{"compound": "HfZr3Ti2N6", "space_group": "P-3m1", "method": "r²SCAN+SOC", "unit cell volume [Å³]": 133.7, "number of formula units Z": 1}
{"compound": "Cu2ZnSiS4", "space_group": "Pmn21", "method": "r²SCAN+rVV10", "unit cell volume [Å³]": 283.4, "number of formula units Z": 2}